Crystal; Space group; Theory; Unit cell volume (hexagonal axes) [Å³]; Number of formula units Z; Volume per atom [Å³]
Ti2ZnN; R-3m; PET-OMAD-S (machine-learned potential); 151.1; 3; 12.59